DFT results

1. tetragonal Hg5 S3 Se2 (I-4m2): Stillinger-Weber (force field) volume of the unit cell (20 atoms) 525.7 Å³